First-principles data

| compound | symmetry | case | method | remark | result |
|---|---|---|---|---|---|
| BiTe2 | C2/m | electrons | r2SCAN with spin–orbit coupling | The undoped crystal's own electrons and holes change the coefficient by 10 μV/K or more up to 10¹⁸ per cm³ at 300 K, up to 10¹⁹ at 600 K and up to 10²⁰ at 900 K, and the second set's often at heavier doping and lower temperature too. Those values, of which some even have their sign reversed, hang on the gap, and on giving electrons and holes the same relaxation time. r2SCAN usually makes a gap too narrow. HSE06 gives these bands a gap of 0.15 eV | Seebeck coefficient S at T = 600 K and doping concentration 1e+18 cm⁻³ -20 μV/K; Seebeck coefficient S at T = 600 K and doping concentration 1e+19 cm⁻³ -104 μV/K; Seebeck coefficient S at T = 600 K and doping concentration 1e+20 cm⁻³ -134 μV/K; Seebeck coefficient S at T = 600 K and doping concentration 1e+21 cm⁻³ -49 μV/K |
| MgAlCrO4 | Imma | - | r2SCAN+U | - | ΔE_hull 2 meV per atom; theoretical density 4.00 g/cc |
| K2Li2ThSe4 | C2/m | - | r2SCAN+rVV10 | - | EFG Vzz (K) -0.38 ×10²¹ V/m²; (Vxx − Vyy)/Vzz at the K site 0.52; modulus of the potassium nuclear quadrupole coupling e²Qq/h 0.550 MHz; highest-frequency K NQR line 0.287 MHz; EFG Vzz (Li) 0.032 ×10²¹ V/m²; (Vxx − Vyy)/Vzz at the Li site 0.91 |
| InGaZnO4 | P2/m | Hf on In's site next to a vacancy of Ga, an ordered alloy | DFT-HSE06 | Hf_In–v_Ga can rearrange into a lower defect | (−1/−2) level relative to the valence band maximum 1.39 eV; (−1/−2) level's depth below the conduction band minimum 1.59 eV |
| monoclinic V3WSe8 | No. 8 | - | r2SCAN+U+rVV10 and PBEsol+U | - | maximum polar-mode LO frequency ωLO 352 cm^-1 |
| triclinic SrAg2CuCl6 | No. 1 | - | r2SCAN+rVV10 shifted to the HSE06 gap | - | threshold energy for direct absorption of 10 per micrometer 1.87 eV |
| trigonal YMgPt2Si2 | No. 164 | - | DFT-r2SCAN | - | enthalpy of formation -1.02 eV/atom |
| tetragonal SrZrRh2 | No. 123 | - | DFT-r2SCAN | - | interband ε2 averaged over 800–2500 nm 37 |